r2SCAN+rVV10 run on NaNbTe2 [P63/mmc], (0001) surface finished: surface energy = 0.65 J/m2
r²SCAN run on laffittite (HgAgAsS3) finished: electronic permittivity = 8.17, ionic permittivity = 12.7, refractive index = 2.86, birefringence = 0.262, reflectance below the gap = 0.232, electronic polarisability = 22.9 Å³ per formula unit
r2SCAN+rVV10 run on bismuth indium chromium sulfide BiIn2CrS6 [P2_1/m] finished: states at the Fermi level per eV per atom of its element (Bi 6s) = 0.001, states at the Fermi level per eV per atom of its element (Bi 6p) = 0.004, states at the Fermi level per eV per atom of its element (In 5s) = 0.009, states at the Fermi level per eV per atom of its element (In 5p) = 0.006, states at the Fermi level per eV per atom of its element (Cr 3d) = 0.45, states at the Fermi level per eV per atom of its element (S 3p) = 0.062
r²SCAN run on ordered BeZn2STe1.5Se0.5 [C2] finished: density = 4.967 g/cm³, mean distance to the nearest neighbour = 2.381 Å, lattice constant a = 5.634 Å, lattice constant b = 16.97 Å, lattice constant c = 5.632 Å, β of the conventional cell = 90.37 °